According to r2SCAN+DMFT at 600 K with a fixed double counting, paramagnetic, monoclinic Ti3OsIr (C2/m) has a PM-state E_gap (DMFT) of 0.0 eV, an effective mass enhancement from dynamical mean-field theory of 1.29, a coefficient of the T-linear electronic heat capacity per formula unit in DMFT of 12.4 mJ/(mol K²), a largest DMFT instantaneous on-site magnetic moment (z component) of 1.71 μB and a largest dynamically screened local magnetic moment along a single axis in the paramagnetic phase (DMFT) of 0.55 μB.
At the r2SCAN+rVV10 level, orthorhombic Cs2Pt3Po4 (Fmmm) shows a ΔE(VB1–VB2) of 0.43 eV.
At the r²SCAN level, tetragonal CuO (cupric oxide) (I4/m) (600 K) shows a median vg of heat-carrying phonons along the κ_max direction of 2.7 km s⁻¹ and a median phonon lifetime (heat-carrying modes, κ_max direction) of 8.5 ps.
At the HSE06 level, interstitial K in K3Zn2F7 (I4/mmm) shows a trap level Et − Ev (+/0) of 6.50 eV and a trap depth Ec − Et (+/0) of 0.13 eV.
According to r²SCAN, rhombohedral Fe2Co2Al(01-18) surface (R-3m) has an electron work function of 4.44 eV.
At the r2SCAN+U level, tetragonal BaSr4Fe5O15 (P4/mmm) (300 K) shows a cubic-to-harmonic force ratio in percent at classical thermal displacements of 17 and a four-phonon share of heat-carrying phonon scattering in per cent of 9.
According to r2SCAN + SOC, rhombohedral RbLaIn2Cl6 (R3) has a valence-band spin splitting of 0.00 meV and a magnitude of the conduction-band spin splitting of 30 meV.
At the r²SCAN level, orthorhombic Y3InC3 (Pmma) shows a g(EF) of 0.28 per eV per atom.
At the r2SCAN+rVV10 level, HgAuBr4 (C2/c) shows a mdh* of 6.2 m_e, an effective valence band density of states (300 K) of 3.9e+20 cm^-3 and a valence-band separation Ev1 − Ev2 within the VBM spin channel of 0.00 eV.
According to r2SCAN+rVV10, Sr5Sn2Sb6 (Pbam) has a zz component of the Sn electric-field-gradient tensor in its principal axis system of -3.12 ×10²¹ V/m² and a tin electric field gradient (EFG) asymmetry parameter of 0.47.
At the PBEsol level, orthorhombic Sc3InN4 (Pmmm) (+1.2% biaxial strain parallel to (010)) shows a lowest zone-center optical phonon frequency (negative if imaginary) of 115.1 cm^-1.
At the r2SCAN+rVV10 level, Si (110) deposited on BeTe (110) (remark: this method missed its lab check) shows an electron barrier from BeTe into Si of -1.08 eV.
At the r²SCAN level, trigonal GaSb3As4 (P-3m1) (lattice fixed to that of GaAl3As4) shows a lowest zone-center optical phonon frequency (negative if imaginary) of 63.62 cm^-1.
According to r²SCAN, trigonal Li2ThBi2 (P-3m1) has a hole effective mass (harmonic mean over directions) of 0.292 m_e, an arithmetic mean of the Voigt and Reuss shear moduli of 24.56 GPa, a polycrystalline Young's modulus (Hill) of 60.87 GPa, an elastic tensor component C11 of 78.83 GPa and an elastic tensor component C12 of 19.69 GPa.
At the r2SCAN with HSE06 band edges level, a Ni atom occupying a Sn lattice site in orthorhombic SrSnO3 (strontium stannate) (Cmcm) (defect formation energy minimized over growth conditions) (remark: further charges may be stable) shows an E_form (EF at midgap) of 1.79 eV.
According to r2SCAN + SOC, conduction electrons in tetragonal CoIn3 (P42/mnm) (remark: The undoped crystal's own electrons and holes change the coefficient by 10 μV/K or more up to 10²¹ per cm³ at 300 K, up to 10²¹ at 600 K and up to 10²¹ at 900 K, and the second set's often at heavier doping and lower temperature too. Those values hang on the overlap, and on giving electrons and holes the same relaxation time) has a Seebeck coefficient (1e+18 cm⁻³ doping, 300 K) of -6 uV/K, a Seebeck coefficient (1e+19 cm⁻³ doping, 300 K) of -6 uV/K, a Seebeck coefficient (1e+20 cm⁻³ doping, 300 K) of -5 uV/K and a Seebeck coefficient (1e+21 cm⁻³ doping, 300 K) of -11 uV/K.
According to r2SCAN+rVV10, trigonal Cs3CuHg2Cl9 (P-3m1) has an E_form of -1.48 eV atom⁻¹.
According to r2SCAN+U, GaTiF5 (C2/c) has a first-neighbor distance r(Ti–F) of 1.83 Å and a first-neighbor distance r(Ga–F) of 2.25 Å.
At the PBEsol level, BaCuAg2In (I4mm) (+3% uniaxial strain along [001], other dimensions held) shows a mean density of states in a window of roughly ±0.2 eV centred on EF of 0.515 states/eV per atom, a strain energy per atom of 4.251 meV/atom and an applied uniaxial stress (σ > 0 for tension) of 1.972 GPa.
At the r²SCAN level, O_N substitutional defect at the interface between Pt(311) and GaN(10-10) (impurity sheet density 0.67×10¹⁴ cm⁻²) (remark: an idealized interface; this method failed its lab check on Si and Ge) shows a change in the conduction-band Schottky barrier with dopant segregation (doped − undoped) of -0.17 eV.
According to HSEsol, orthorhombic TiAu4Al (Cmmm) has a lowest zone-center optical phonon frequency (negative if imaginary) of 35.83 cm^-1.
At the r²SCAN level, orthorhombic CuInHfS4 (Imma) shows an electron effective mass along b of 0.28 m_e, an electron effective mass along [100] of 0.37 m_e and a c-axis electron effective mass of 0.63 m_e.
According to r²SCAN, monoclinic Ca2PtAlO6 (P21/c) (300 K) has a phonon frequency below which 50% of the heat is carried for a grain size of 100 nm of 92 cm^-1 and a phonon frequency below which 90% of the heat is carried for a grain size of 100 nm of 218 cm^-1.
According to r²SCAN, BaMo3O10 (P21/c) has a conduction-band effective mass of 1.80 m_e.
At the r2SCAN+rVV10 with HSE06 band edges level, Sr vacancy in Sr2GeSe4 (Ama2) (site 4b at 0.25 0.19 0.45) (remark: further charges may be stable) shows a photoluminescence linewidth at 300 K for recombination of a conduction-band electron with the defect in charge state -1 of 0.41 eV.
According to r²SCAN, Ni substituting for Cr (site 1 of 2) in ScVCr2O6 (R3) (1 in 8) has a total spin moment per cell of 16 μB and a largest local magnetic moment (spin contribution) of 2.534 μB.
At the r²SCAN level, rhombohedral Ba3Pt8Sn (R3m) shows a volume of 20.8 Å³ per atom.
At the r²SCAN level, hexagonal YMgAl(11-21) surface (P-62m) (MgAl-terminated, with Y beneath and, on the other side, terminated by 2 Al, with 2 Y beneath) shows a mean surface energy γ of 1.19 J/m² and an isotropic part of the mean tensile surface stress of 0.6 N/m.
At the r2SCAN+rVV10 level, monoclinic PtTiF6 (C2/m) shows a computed direct band gap with SOC of 1.59 eV.
At the r²SCAN level, double perovskite NaSm2IrO6 shows a first-neighbor distance r(Ir–O) of 1.94 Å, a first-neighbor distance r(Na–O) of 2.23 Å and a first-neighbor distance r(Sm–O) of 2.29 Å.
At the r2SCAN+rVV10 level, rhombohedral Rb2K2HgBi2 (R-3m) shows a conduction-band effective mass of 0.22 m_e.
According to r2SCAN with HSE06 band edges, a Ni2Si/Si (111) Schottky contact, with segregated Te (remark: this method failed its lab check) has an n-type SBH of 0.26 eV and a p-type SBH of 0.86 eV.